DFT results

When monoclinic Cr₂Se₄V in No. 12 (300 K) is calculated with r²SCAN, the cutoff frequency for 50% of the phonon heat transport in 100 nm grains is 80 cm^-1 and the cutoff frequency for 90% of the phonon heat transport in 100 nm grains is 155 cm^-1.